DFT results

Q: What does MACE-MPA-0 (machine-learned potential) give for monoclinic Li$_{2}$ZrO$_{3}$?
A: The cell volume V (24 atoms) is 251.5 Å³.